low-cristobalite aluminium orthophosphate by HSE06@PBE -> calculated bandgap 7.49 eV; vs observed: AlPO4 (phase not stated): optical gap 8.1 eV
WHf4 in I4/m, No. 87 by MACE-MPA-0 (machine-learned potential) -> heat of formation 0.06 eV/atom
C8H7N3O3S in P-1, No. 2 by r2SCAN+rVV10 shifted to the HSE06 gap -> direct absorption edge (α = 1 μm⁻¹) 3.43 eV, calculated absorption threshold measured from the band-gap energy 0.43 eV, direct absorption edge (α = 10 μm⁻¹) 3.44 eV, absorption coefficient at 589 nm from direct transitions 0.00 per μm, ideal solar conversion efficiency of a 0.5 micron thick PV cell without phonon-assisted absorption 1.3 %
scheelite-type OsRbO4 by r2SCAN meta-GGA -> SOC-corrected cohesive energy 4.71 eV/atom
BiPd4Pt4 in I4/mmm, No. 139 by HISS -> calculated bandgap 0.00 eV
NbSrRbSe4 in P2_1/m, No. 11 by r2SCAN+rVV10 -> E above hull 15 meV per atom, atomisation energy per atom 4.38 eV/atom, calculated density 4.27 g/cm^3
AsN9 in P2_1/c, No. 14 by r2SCAN meta-GGA -> V/N 14.8 Å^3/atom
Co2CrIn in Fm-3m by r2SCAN meta-GGA -> real part of the dielectric function at 633 nm 6.3, ε″(633 nm) 20
SbSe2 in C2/m, No. 12 by HSE06 hybrid DFT -> calculated smallest direct gap 1.33 eV, calculated E_g (with SOC) 1.17 eV
HfPuCa2N4 in P2/m, No. 10 by r2SCAN meta-GGA -> DOS at the Fermi level (SOC included) 0.008 per eV per atom
NiCo5Pt2Ge4 in Fmm2, No. 42 by GGA-PBEsol -> lowest optical-branch frequency at the BZ center (negative for an imaginary mode) 50.12 1/cm
C16H14IN5 in P2_1, No. 4 by r2SCAN+rVV10 -> E above hull 271 meV per atom, atomisation energy per atom 4.99 eV/atom, calculated density 1.76 g/cm^3, SOC-corrected formation energy 0.050 eV/atom